Computed values

With PBE, we obtain for La3Mn2As2F7 (space group Imm2, #44) a theoretical density of 5.21 g cm⁻³, an energy above the convex hull of competing phases of 92 meV atom⁻¹ and a cohesive energy Ec of 5.33 eV/atom.